First-principles data

Ti2RuSi2 [P4/mbm] / DFT-r2SCAN / unit cell volume (10 atoms) 145.5 Å³
PtNiGeSi [#11] / DFT-PBE / unit cell volume 116.4 Å³ / number of formula units Z 2 / volume per atom 14.56 Å³
Y3NbRu4 [P4/mmm] / DFT-r2SCAN / unit cell volume (Z = 1) 148.1 Å³ / volume per atom 18.51 Å³
Heusler Ni₂HfGa / vdW-DF-cx / unit cell volume (Z = 4) 217.3 Å³
ordered Mo₀.₂₅W₀.₇₅ [#123] / AM05 / unit cell volume 62.58 Å³ / number of atoms in the cell 4
fluorite-type cobalt disilicide / PET-OMat-S (machine-learned potential) / unit cell volume (12 atoms) 153.7 Å³ / volume per atom 12.81 Å³
Os₂Au₅Si [#55] / PET-OMat-S (machine-learned potential) / unit cell volume (Z = 2) 263.2 Å³ / volume per atom 16.45 Å³
Ca₂MnN₂ [#12] / DFT-HSE06 (remark: not the ground state; doubtful) / unit cell volume 310.7 Å³ / number of formula units Z 4 / volume per atom 15.54 Å³
Rb5AuO2Te [P4/mmm] / PET-OMAD-S (machine-learned potential) / unit cell volume (Z = 1) 296.6 Å³ / volume per atom 32.95 Å³
Au₂Ag₃In₂ [#12] / PET-MAD-S 1.6 (machine-learned potential) / unit cell volume 263.7 Å³ / number of formula units Z 2
ordered Mo₀.₅W₀.₅O₃ [#99] / DFT-PBEsol / unit cell volume (8 atoms) 111.5 Å³ / volume per atom 13.94 Å³
U₂Cr₃₀P₁₉ [#174] / DFT-r2SCAN / unit cell volume (Z = 1) 667.6 Å³